r2SCAN+rVV10 run on W2TeSe3 (Pm) finished: states at the Fermi level = 0.081 per eV per atom
r2SCAN meta-GGA run on TaNiVS4 (Imma) finished: states at the Fermi level = 0.31 per eV per atom
r2SCAN meta-GGA run on Fe3Se8 (R-3) finished: states at the Fermi level = 0.35 per eV per atom
r2SCAN+U+rVV10 run on K2AgMnBr6 (P2_1/c) finished: states at the Fermi level = 0.17 per eV per atom
r2SCAN meta-GGA run on Ba2Y3Sn4 (P21/c) finished: states at the Fermi level = 0.21 per eV per atom
r2SCAN meta-GGA run on Nb6FeGa2 (P-62m) finished: states at the Fermi level = 0.60 per eV per atom
r2SCAN meta-GGA run on ScTi2Ir3 (P4/mmm) finished: states at the Fermi level = 0.66 per eV per atom
r2SCAN meta-GGA run on Fe5Al3 (Im-3m) finished: states at the Fermi level = 0.78 per eV per atom
r2SCAN meta-GGA run on RuRh5Al6 (Immm) finished: states at the Fermi level = 0.15 per eV per atom
r2SCAN meta-GGA run on YbTa2B6 (P6/mmm) finished: states at the Fermi level = 0.28 per eV per atom
r2SCAN meta-GGA run on Ba5Pt5Zn2 (C2/m) finished: states at the Fermi level = 0.24 per eV per atom
r2SCAN meta-GGA run on FeCo3Ir (C2/m) finished: states at the Fermi level = 0.69 per eV per atom